compound & symmetry & case & functional & copper interstitial migration energy along the most favorable pathway [eV] \\
\hline
ScBO3 & Pnma & ion: Cu, by: interstitial, directions: 1 & r2SCAN (on a learned potential's structures, which DFT didn't relax again where its forces were small, with any size correction from that potential's own relaxations) & 1.11 \\